DFT results

HSE06 gives SmBi3S6 [P21/m] (remark: 4f levels left out) a calculated band gap of 1.87 eV.

r²SCAN predicts that Y3Ni3Al [Cmcm, #63] has a calculated band gap of 0.00 eV.

HSE12s predicts that Y4Ru3In [P4/mmm, #123] (at the lattice parameters of Sc4Ru3In) has a calculated band gap of 0.00 eV.

r²SCAN+rVV10 predicts that La5Ge2Se2 [Cmce, #64] has a calculated band gap of 0.00 eV.